Computed values

Formula, Symmetry, Theory, Remark, Result
NaLi2BO3, Imm2, r²SCAN, -, unit-cell volume 129.9 Å³; number of atoms in the cell 14
Re2Ag, Fmmm, GGA-PBEsol, -, cell volume (12 atoms) 186.0 Å³
PbAgAsS4, I-4, GGA-PBEsol, doubtful: two programs disagree under PBEsol, volume of the conventional unit cell (14 atoms) 387.6 Å³
YRu2, Fd-3m, r²SCAN, -, unit cell volume 423.8 Å³; number of formula units Z 8
AsSCl, P21/m, PBEsol+D3, -, unit cell volume (6 atoms) 132.2 Å³; volume per atom 22.04 Å³
Rb6OBr4, R-3c, r²SCAN, -, conventional cell volume (hexagonal axes) 2458 Å³; number of formula units Z 6
NiAl2SiO6, R3, r2SCAN+U, -, "conventional cell volume (hexagonal axes, 30 atoms) 256.5 Å³"
MoO(PO4), P4/n, r²SCAN, -, unit cell volume (14 atoms) 164.5 Å³